When amorphous Si51Ca49 oxynitride with 26% N is calculated with r²SCAN+rVV10 (remark: a learned potential made the glass), the ρ is 2.900 g/cm³, the modulus of elasticity in tension is 91.3 GPa, the avg. CN of cations is 5.02, the average bond length d_avg is 2.112 Å and the E_form is -2.70 eV/atom.

We ran r2SCAN meta-GGA on Pd₄Au₃ in C2/m and found that its mass density is 15.06 g/cm³, its E_compound − E_competing phases is 10 meV per atom, its cohesion energy is 3.90 eV/atom and its density of states at the Fermi energy is 1.00 per eV per atom.